Formula, Symmetry, Theory, Volume of the conventional unit cell [Å³], Number of atoms in the cell
Pt₂MgBaSi₂, No. 164, DFT-r2SCAN, 122.8, 6
Cd₆La₂SiGe, No. 38, DFT-PBEsol, 456.2, 20